| Compound | Symmetry | Theory | Result |
|---|---|---|---|
| Y2RuPtAl4 | Amm2 | r2SCAN | unit cell volume 305.3 Å³; number of formula units Z 2; volume per atom 19.08 Å³ |
| RuAl2 | I4/mmm | LDA | unit cell volume (Z = 2) 80.50 Å³; volume per atom 13.42 Å³ |
| Mg₃ZnTe₄ | I4̄2m, no. 121 | HSEsol | unit cell volume 509.8 Å³; number of formula units Z 2 |
| YScIn2Al2N6 | Pm | SevenNet-0+D3(BJ) (machine-learned potential) | unit cell volume (12 atoms) 136.4 Å³; volume per atom 11.37 Å³ |
| ordered In₀.₅Ga₀.₅P | P3m1, no. 156 | PBEsol | unit cell volume 181.8 Å³; number of atoms in the cell 8; volume per atom 22.72 Å³ |
| Fe₂GaO₄ | C2/c, no. 15 | r2SCAN+U | unit cell volume 297.6 Å³; number of atoms in the cell 28 |
| Ca₅Si₂N₆ | C2/c, no. 15 | r2SCAN | unit cell volume (Z = 4) 737.4 Å³ |
| FeCr₇N₁₆ | P6̄m2, no. 187 | r2SCANh | unit cell volume 186.7 Å³; number of formula units Z 1 |